Computed values

We ran r2SCAN+rVV10 on Ca3PdSb3 (C2/m) and found that its energy above hull is 66 meV/atom, its cohesive energy is 3.77 eV/atom, its states at Fermi level is 0.38 per eV per atom, its unenhanced Sommerfeld coefficient is 6.30 mJ/(mol K²), its density is 5.29 g/cm³ and its formation energy with spin-orbit coupling is -0.990 eV/atom.